DFT results

Formula; Space group; experiment; Theory; Remark; Result
Mg2Al2Se4S; P-3m1; -; r2SCAN+rVV10; -; "hull distance 29 meV atom⁻¹; cohesive energy per atom 4.02 eV atom⁻¹; density 3.70 g cm⁻³"
Y2O2Se; P63/mmc; -; DFT (r2SCAN); -; "hull distance 0.0 meV atom⁻¹; cohesive energy per atom 6.71 eV atom⁻¹; density 5.53 g cm⁻³"
MnPaP2N6; C2/c; -; DFT (r2SCAN); -; "hull distance 0.0 meV atom⁻¹; cohesive energy per atom 5.47 eV atom⁻¹; density 6.56 g cm⁻³; formation energy with SOC -0.970 eV atom⁻¹"
BaPuCl4; C2/c; -; r2SCAN+U; -; "hull distance 0.0 meV atom⁻¹; density 4.89 g cm⁻³"
Tm3Co11B4; P6/mmm; -; DFT (r2SCAN); -; "hull distance 29 meV atom⁻¹; density 9.59 g cm⁻³; total moment (4f moments not included) 10.47 μB per formula unit"
Ca5Te3O14; Cmce; -; DFT (r2SCAN); -; "hull distance 0.0 meV atom⁻¹; cohesive energy per atom 4.86 eV atom⁻¹; density 4.71 g cm⁻³; formation energy with SOC -2.261 eV atom⁻¹"
Sr2LaFe3O9; P-3m1; -; r2SCAN+U; -; "hull distance 2 meV atom⁻¹; density 5.96 g cm⁻³"
LaP6N12H4; Aem2; -; DFT (r2SCAN); -; "hull distance 48 meV atom⁻¹; cohesive energy per atom 4.59 eV atom⁻¹; density 3.34 g cm⁻³"
Cd3UO6; R-3; -; DFT (r2SCAN); -; "hull distance 17 meV atom⁻¹; cohesive energy per atom 4.65 eV atom⁻¹; density 7.68 g cm⁻³; formation energy with SOC -2.105 eV atom⁻¹"
SrCa5Br12; C2/m; -; r2SCAN+rVV10; -; "hull distance 13 meV atom⁻¹; cohesive energy per atom 4.02 eV atom⁻¹; density 3.50 g cm⁻³"
C13H8N4O; P-1; -; r2SCAN+rVV10; -; "hull distance 310 meV atom⁻¹; cohesive energy per atom 5.37 eV atom⁻¹; density 1.52 g cm⁻³"
C12H12CoN2O6V2; P-1; -; r2SCAN+rVV10; -; "hull distance 154 meV atom⁻¹; cohesive energy per atom 5.23 eV atom⁻¹; density 2.03 g cm⁻³"
ordered PbBr1.5Cl0.5; C2/m; -; r2SCAN+rVV10; -; "hull distance 38 meV atom⁻¹; cohesive energy per atom 3.12 eV atom⁻¹; density 5.72 g cm⁻³; formation energy with SOC -1.029 eV atom⁻¹"
Cs2HfTe3; Cmcm; -; r2SCAN+rVV10; -; "hull distance 0.0 meV atom⁻¹; cohesive energy per atom 3.85 eV atom⁻¹; density 5.23 g cm⁻³; formation energy with SOC -1.224 eV atom⁻¹"
C26H32Cl4N4O2Pt; P-1; -; r2SCAN+rVV10; -; "hull distance 245 meV atom⁻¹; cohesive energy per atom 4.66 eV atom⁻¹; density 1.87 g cm⁻³; formation energy with SOC -0.150 eV atom⁻¹"
NaCaVCl6; P-31c; -; r2SCAN+U+rVV10; -; "hull distance 12 meV atom⁻¹; density 2.46 g cm⁻³"
Rb2GdTbTe4; P-3m1; -; r2SCAN+rVV10; 4f levels left out; "hull distance 3 meV atom⁻¹; density 5.58 g cm⁻³; total magnetic moment without the Tb 4f contribution 0.00 μB per formula unit"
MnGa4O8; C2/m; -; r2SCAN+U; -; "hull distance 4 meV atom⁻¹; density 5.43 g cm⁻³"
Sr2HoCu2GaO7; Ima2; -; r2SCAN+U; 4f levels left out; "hull distance 0.0 meV atom⁻¹; density 6.43 g cm⁻³; total moment (4f moments not included) 0.00 μB per formula unit"
perovskite NaMnF3; -; density 3.48 g/cm³; r2SCAN+U; -; "hull distance 0.0 meV atom⁻¹; density 3.55 g cm⁻³"
LaTaN3; P21/c; -; DFT (r2SCAN); -; "hull distance 59 meV atom⁻¹; cohesive energy per atom 6.62 eV atom⁻¹; density 8.79 g cm⁻³; formation energy with SOC -1.371 eV atom⁻¹"
Rb2SiP4O13; P-1; -; DFT (r2SCAN); -; "hull distance 0.0 meV atom⁻¹; cohesive energy per atom 5.32 eV atom⁻¹; density 3.15 g cm⁻³"
CaCuSbTe3; P21/m; -; r2SCAN+rVV10; -; "hull distance 82 meV atom⁻¹; cohesive energy per atom 3.41 eV atom⁻¹; density 5.81 g cm⁻³; formation energy with SOC -0.619 eV atom⁻¹"
Mg2AlTaN4; Pmn21; -; DFT (r2SCAN); -; "hull distance 54 meV atom⁻¹; cohesive energy per atom 5.61 eV atom⁻¹; density 5.26 g cm⁻³; formation energy with SOC -1.345 eV atom⁻¹"
Tl2BeBr4; P21/m; -; r2SCAN+rVV10; -; "hull distance 9 meV atom⁻¹; cohesive energy per atom 3.14 eV atom⁻¹; density 5.81 g cm⁻³; formation energy with SOC -1.008 eV atom⁻¹"
C2H3N; Cmc21; -; r2SCAN+rVV10; -; "hull distance 229 meV atom⁻¹; cohesive energy per atom 4.55 eV atom⁻¹; density 1.21 g cm⁻³"
IrCl6F2; P21/c; -; r2SCAN+rVV10; -; "hull distance 54 meV atom⁻¹; cohesive energy per atom 2.61 eV atom⁻¹; density 3.79 g cm⁻³; formation energy with SOC -0.705 eV atom⁻¹; cohesive energy including spin-orbit coupling 2.51 eV atom⁻¹"
KLiPaSe3; P21/m; -; r2SCAN+rVV10; -; "hull distance 17 meV atom⁻¹; cohesive energy per atom 4.50 eV atom⁻¹; density 4.96 g cm⁻³; formation energy with SOC -1.581 eV atom⁻¹"
Rb3Ag2NpBr9; P-3m1; -; r2SCAN+U; -; "hull distance 38 meV atom⁻¹; density 4.45 g cm⁻³"
KMn3AlO8; Cm; -; r2SCAN+U; -; "hull distance 0.0 meV atom⁻¹; density 4.42 g cm⁻³"
Zr2FeNiSb2; I-42d; -; DFT (r2SCAN); -; "hull distance 0.0 meV atom⁻¹; cohesive energy per atom 4.98 eV atom⁻¹; density 7.95 g cm⁻³; formation energy with SOC -0.679 eV atom⁻¹"
Y2GeSe4; Fd-3m; -; r2SCAN+rVV10; -; "hull distance 92 meV atom⁻¹; cohesive energy per atom 4.91 eV atom⁻¹; density 4.67 g cm⁻³"